Calculated properties

Q: What does r2SCAN meta-GGA give for orthorhombic HoMn6GaGe5 (Cmm2, #35) (remark: 4f moments left out)?
A: The total spin moment is 0.00 μB/formula unit.